DFT results

Calculations on Sn2OS3 (I41/acd) with r2SCAN+rVV10 yield a magnetic moment of 0.00 μB per formula unit. With r2SCAN+rVV10, we obtain for K2Mg2Te3 (I-4m2) a magnetic moment per formula unit of 0.00 μB. Calculations on Sc2GeCl2 (R-3m) with r2SCAN+D4 yield a magnetic moment per formula unit of 0.00 μB. Calculations on HfTe3 (P21/m) with GGA-PBE yield a net magnetic moment of 0.00 μB per formula unit. With GGA-PBEsol, we obtain for K2Ag4Cr3O12 (P1) a net moment of 0.00 μB/formula unit. With GGA-PBEsol, we obtain for Sc2MnIr3 (P-3m1) (remark: another spin order may be lower) a net magnetic moment of 4.30 μB per formula unit. Calculations on Ba3LaCd4 (P4/mmm) with r²SCAN yield a magnetic moment per formula unit of 0.26 μB. With GGA-PBEsol, we obtain for TiCo4Pt (F-43m) a total spin moment of 5.41 μB/formula unit. Calculations on Ce2PtRh5B2 (I4/mmm) with optPBE-vdW (remark: another spin order may be lower) yield a total magnetic moment of 1.08 μB per formula unit. Calculations on RaBaNi2O6 (Pmmn) with r2SCAN+U yield a magnetic moment of 0.00 μB per formula unit. Calculations on CaY6ThON7 (P4/mmm) with r2SCAN+rVV10 yield a net moment of 0.00 μB/formula unit. With GGA-PBE, we obtain for FePd3 (Pmmm) (remark: another spin order may be lower) a total magnetic moment of 4.04 μB/formula unit. Calculations on MnZn12 (Im-3) with HSE12s (remark: another spin order may be lower) yield a total spin moment of 4.07 μB per formula unit. Calculations on TlAgTe (P213) with r2SCAN+rVV10 yield a net magnetic moment per formula unit of 0.00 μB. With r2SCANh, we obtain for Ga7Al24AsN32 (Cm) a total magnetic moment of 0.00 μB per formula unit. With r²SCAN, we obtain for RuCoNiAl (F-43m) (remark: another spin order may be lower) a total magnetic moment of 2.78 μB per formula unit. Calculations on CaZnO2 (R-3m) with r²SCAN yield a net moment of 0.00 μB per formula unit. With GGA-PBEsol, we obtain for Mg2TaN3 (Cmc21) a total spin moment per formula unit of 0.00 μB. With MS2, we obtain for LaFe2Pb2 (I4/mmm) (remark: another spin order may be lower) a magnetic moment of 5.34 μB/formula unit. Calculations on LuMnGe2 (Cmmm) with r²SCAN yield a net moment per formula unit of 0.00 μB. With r²SCAN, we obtain for Cs2YInCl6 (Fm-3m) a net magnetic moment of 0.00 μB per formula unit. Calculations on Mg3Hf2TiPt6 (I4/mmm) with r²SCAN yield a net magnetic moment of 0.00 μB/formula unit. With r2SCAN+rVV10, we obtain for Cs3Pt2 (R-3c) a magnetic moment per formula unit of 0.00 μB. With r2SCAN+U, we obtain for CaNi2TeO6 (R3) a total spin moment of 0.00 μB per formula unit. With r²SCAN, we obtain for NaYIn2Br6 (P21/c) a total spin moment per formula unit of 0.00 μB. With r2SCAN+rVV10, we obtain for CsGa(CN2)2 (I4/mcm) a net moment per formula unit of 0.00 μB. With HSE06, we obtain for 3R-CuInO2 a magnetic moment of 0.00 μB per formula unit. Calculations on Pt6NiB3 (Cm) with GGA-PBE yield a magnetic moment per formula unit of 0.00 μB. Calculations on TiPS3 (R-3) with r2SCAN+rVV10 (remark: another spin order may be lower) yield a magnetic moment of 0.98 μB per formula unit. With r²SCAN, we obtain for VPd2 (C2/c) a net moment per formula unit of 0.00 μB. With r2SCAN+rVV10, we obtain for MgZn2(CO3)3 (C2/c) a net magnetic moment of 0.00 μB/formula unit. Calculations on LaMgSnH (P-6m2) with r²SCAN yield a magnetic moment per formula unit of 0.00 μB.